Computed values

Calculations on ordered NbS0.75Se1.25 in P3m1 (uniaxial strain ∥ [1-100]: +1.2%) with HSE06+D3(BJ) yield a density of states N(E) averaged over approximately E_F ± 0.4 eV of 0.607 states/eV per atom, a strain energy of 1.497 meV per atom and a σ_uniaxial (tensile > 0) of 1.963 GPa.